DFT results

## YAu8Al4 in I4/mmm
DFT (r2SCAN) results
unscreened plasma energy of free electrons: 5.16 eV
least unscreened plasma energy over polarisations: 4.73 eV
lowest plasmon: 13.43 eV
plasmonic quality −ε1/ε2 at 633 nm: 0.60
sunlight absorbed by an opaque piece: 30 %
daylight through a 10 nm film: 25 %